DFT results

| Formula | Theory | Work function Φ [eV] | Ordering energy [meV] | Interface separation work (W_sep) [J/m^2] |
|---|---|---|---|---|
| Pd(100)\|MgO\|NiO\|MgO at +1.5% strain | PBE+U | 3.38 | 92.8 | 0.733 |
| Mo(100)/MgO/MnO heterostructure at −1.2% strain | VASP (PBE+U) | 2.25 | 12.1 | 2.14 |